{"formula": "ZrLiNO", "sg": "P-6m2", "xc": "PET-MAD-S 1.6 (machine-learned potential)", "modulus of rigidity (Hill average) [GPa]": 69.20, "isotropic Young's modulus in the Voigt–Reuss–Hill (VRH) scheme [GPa]": 181.9, "elastic constant C11 [GPa]": 232.0, "elastic constant C12 [GPa]": 171.2, "elastic constant C13 [GPa]": 60.18, "elastic constant C33 [GPa]": 429.3}
{"formula": "InTl2Sc3Te6", "sg": "C2/m", "xc": "GGA-PBEsol", "modulus of rigidity (Hill average) [GPa]": 23.63, "isotropic Young's modulus in the Voigt–Reuss–Hill (VRH) scheme [GPa]": 58.70, "highest Γ-point phonon frequency of the simulation cell [cm⁻¹]": 236.9, "enthalpy of mixing ΔH_mix from the R-3m end members ScInTe2 and ScTlTe2 [meV atom⁻¹]": 1.068, "Poisson's ratio (Hill)": 0.242, "polycrystalline P-wave velocity [km/s]": 3.237}
{"formula": "Sr3Al3Si2VO14", "sg": "P321", "xc": "r²SCAN", "modulus of rigidity (Hill average) [GPa]": 58.16, "isotropic Young's modulus in the Voigt–Reuss–Hill (VRH) scheme [GPa]": 148.9, "elastic constant C11 [GPa]": 174.4, "elastic constant C12 [GPa]": 74.09, "elastic constant C13 [GPa]": 76.21}
{"formula": "CdSr2O3", "sg": "Immm", "xc": "MACE-MPA-0 (machine-learned potential)", "modulus of rigidity (Hill average) [GPa]": 47.61, "isotropic Young's modulus in the Voigt–Reuss–Hill (VRH) scheme [GPa]": 121.8, "Poisson's ratio (Hill)": 0.279, "polycrystalline P-wave velocity [km/s]": 5.187, "polycrystalline shear wave velocity [km/s]": 2.873, "Debye temperature from elastic wave velocities [K]": 377.3}
{"formula": "TaTiSi2", "sg": "Pmc21", "case": "2 + 2 superlattice", "xc": "MACE-MPA-0 (machine-learned potential)", "modulus of rigidity (Hill average) [GPa]": 94.53, "isotropic Young's modulus in the Voigt–Reuss–Hill (VRH) scheme [GPa]": 238.1, "highest Γ-point phonon frequency of the simulation cell [cm⁻¹]": 412.1, "Poisson's ratio (Hill)": 0.259, "polycrystalline P-wave velocity [km/s]": 6.070, "polycrystalline shear wave velocity [km/s]": 3.460}
{"formula": "Ag3CrS4", "sg": "P-43m", "xc": "MACE-MPA-0 (machine-learned potential)", "modulus of rigidity (Hill average) [GPa]": 5.23, "isotropic Young's modulus in the Voigt–Reuss–Hill (VRH) scheme [GPa]": 14.22, "elastic constant C11 [GPa]": 23.44, "elastic constant C12 [GPa]": 13.68, "elastic constant C44 [GPa]": 5.48, "Poisson's ratio (Hill)": 0.360}
{"formula": "Ba4N2BrI", "sg": "R-3m", "xc": "MACE-MPA-0 (machine-learned potential)", "modulus of rigidity (Hill average) [GPa]": 14.99, "isotropic Young's modulus in the Voigt–Reuss–Hill (VRH) scheme [GPa]": 39.61, "elastic constant C11 [GPa]": 54.12, "elastic constant C12 [GPa]": 31.69, "elastic constant C13 [GPa]": 24.33, "elastic constant C33 [GPa]": 62.40}
{"formula": "ordered Cd0.5Zn0.5Se0.25Te0.75", "sg": "P3m1", "xc": "Stillinger-Weber (force field)", "modulus of rigidity (Hill average) [GPa]": 21.84, "isotropic Young's modulus in the Voigt–Reuss–Hill (VRH) scheme [GPa]": 57.25, "elastic constant C11 [GPa]": 79.83, "elastic constant C12 [GPa]": 37.10, "elastic constant C13 [GPa]": 33.38, "elastic constant C33 [GPa]": 86.39}